DFT results

r2SCAN with HSE06 band edges gives a Bi antisite on the Te site in chekhovichite (Bi2Te2O5(TeO3)2) (4e site at (0.18, 0.64, 0.07), most favorable growth conditions for the defect) a formation energy with Fermi level in mid gap of 0.44 eV. r2SCAN+rVV10 with HSE06 band edges gives Zr vacancy in CsKZrS3 (space group C2/c) (in the growth that favours it most) (remark: further charges may be stable) a formation energy with Fermi level in mid gap of 1.53 eV. r2SCAN with HSE06 band edges predicts that a substitutional F impurity at the O site in CaGeSiO5 (space group C2/c) (4e site at (0, 0.07, 0.25), most favorable growth conditions for the defect) has a formation energy with Fermi level in mid gap of 0.55 eV. r2SCAN with HSE06 band edges predicts that a substitutional P impurity at the As site in skutterudite IrAs3 (Δμ at the growth limit of lowest defect ΔHf) has a formation energy with Fermi level in mid gap of 0.15 eV. r2SCAN with HSE06 band edges predicts that F on O's site in SrLaMgTaO6 (space group Pc) (site 2a at 0.0 0.48 0.79, in the growth that favours it most) (remark: further charges may be stable) has a formation energy with Fermi level in mid gap of -0.67 eV. r2SCAN with HSE06 band edges gives an In antisite on the Sc site in Cu2ScInO4 (space group P-3m1) (Δμ at the growth limit of lowest defect ΔHf) a formation energy with Fermi level in mid gap of 0.28 eV. r2SCAN+rVV10 with HSE06 band edges gives a substitutional In impurity at the Cd site in Cd2GeSiAs4 (space group I-4) (2a site (0, 0, 0), most favorable growth conditions for the defect) a formation energy with Fermi level in mid gap of 0.27 eV. r2SCAN with HSE06 band edges gives a substitutional Al impurity at the Si site in kesterite Ag2ZnSiSe4 (Δμ at the growth limit of lowest defect ΔHf) a formation energy with Fermi level in mid gap of 0.10 eV. r2SCAN with HSE06 band edges gives interstitial H in CaGe(BO3)2 (space group R-3) (in the growth that favours it most) a formation energy with Fermi level in mid gap of 1.44 eV. r2SCAN with HSE06 band edges predicts that P on Si's site in Rb2Li2SiO4 (space group P-1) (in the growth that favours it most) (remark: further charges may be stable) has a formation energy with Fermi level in mid gap of -0.22 eV. r2SCAN with HSE06 band edges gives a substitutional As impurity at the S site in LaAg3P2S8 (space group C2/c) (Wyckoff position 8f (0.13, 0.05, 0.02), at the chemical potential limit most favorable to the defect) a formation energy with Fermi level in mid gap of 0.89 eV. r2SCAN+rVV10 with HSE06 band edges gives a H interstitial in Bi2MgSe4 (space group R-3m) (Δμ at the growth limit of lowest defect ΔHf) a formation energy with Fermi level in mid gap of 1.46 eV. r2SCAN with HSE06 band edges predicts that Ca vacancy in CaMg(AsO4)F (space group C2/c) (in the growth that favours it most) has a formation energy with Fermi level in mid gap of 1.31 eV. r2SCAN with HSE06 band edges gives the S vacancy in Bi4Cu4S9 (space group Pnma) (Wyckoff position 4c at (0.19, 0.25, 0.25), growth conditions giving the defect its lowest formation energy) (remark: further charges may be stable) a formation energy with Fermi level in mid gap of 0.61 eV. r2SCAN+rVV10 with HSE06 band edges predicts that a substitutional O impurity at the S site in bismuthinite (Bi2S3) (Wyckoff position 4c at (0.21, 0.25, 0.31), growth conditions giving the defect its lowest formation energy) (remark: further charges may be stable) has a formation energy with Fermi level in mid gap of 0.54 eV. r2SCAN+rVV10 with HSE06 band edges predicts that a substitutional Se impurity at the As site in As2SO6 (space group P2_12_12) (Δμ at the growth limit of lowest defect ΔHf) has a formation energy with Fermi level in mid gap of 0.88 eV.